Simulation summary

MoVPt2Se8 (space group P2/m) / PBEsol+DMFT / Sommerfeld constant 61.79 mJ/(mol K²)
TaRh3, (111)-oriented film, about 11 Å thick, with Co for the outermost Rh / PBEsol+DMFT / Sommerfeld constant 23.352 mJ/(mol K²)
TiTaO4 (space group #12) / PBEsol+DMFT / Sommerfeld constant 18.150 mJ/(mol K²)
ScRu2Co (space group #123) / PBEsol+DMFT / Sommerfeld constant 19.028 mJ/(mol K²)
CoTeI (space group Pmmn), sheet, 3 layers / PBEsol+DMFT / Sommerfeld constant 3.534 mJ/(mol K²)
KMoBr6 (space group #166), on the lattice of RbMoBr6 / PBEsol+DMFT / Sommerfeld constant 54.352 mJ/(mol K²)
CoIn8 (space group #189) / PBEsol+DMFT / Sommerfeld constant 10.593 mJ/(mol K²)
LaRhSi (space group P213), (001) surface, 12.7 Å film / PBEsol+DMFT / Sommerfeld constant 4.878 mJ/(mol K²)